## cubic V$_3$PtN (vanadium platinum nitride) in Pm-3m, No. 221
DFT-HSE06 results
bulk modulus: 286 GPa